First-principles data

## Cs2 Ir1 O4 Tl2 (C2/m, #12)
r²SCAN+rVV10 results
magnetic moment: 0.00 μB per formula unit